Simulation summary

cubic HfCl$_{2}$ (space group Fm$\bar{3}$m, cubic) was studied in r²SCAN, where its unit cell volume equals 239.0 Å³ and its number of atoms in the cell equals 12.
Within Stillinger-Weber (force field), tetragonal HgCd$_{4}$Te$_{5}$ (space group I$\bar{4}$, tetragonal) is found to have a unit-cell volume of 678.5 Å³ and a number of formula units Z of 2.
orthorhombic Bi$_{2}$La$_{3}$S (space group Immm, orthorhombic) was studied in r²SCAN, where its unit cell volume (12 atoms) equals 397.4 Å³.
Within Stillinger-Weber (force field), monoclinic Hg$_{2}$Cd$_{4}$Se$_{2}$TeS$_{3}$ (space group C2, monoclinic) is found to have a cell volume (24 atoms) of 655.1 Å³.
triclinic TaAg$_{2}$AsO$_{6}$ (space group P$\bar{1}$, triclinic) was studied in GGA-PBEsol, where its volume of the unit cell (20 atoms) equals 287.3 Å³.
Within GFN1-xTB (tight binding), monoclinic C$_{5}$Si$_{3}$ (space group Cm, monoclinic) is found to have a unit cell volume (16 atoms) of 155.1 Å³ and a volume per atom of 9.693 Å³.
Within GGA-PBEsol, tetragonal Al$_{2}$CoRu (space group P4/mmm, tetragonal) is found to have a unit cell volume (Z = 1) of 49.18 Å³.
NbMn5Ru4 (space group Cmmm) was studied in r²SCAN, where its unit cell volume (20 atoms) equals 278.4 Å³.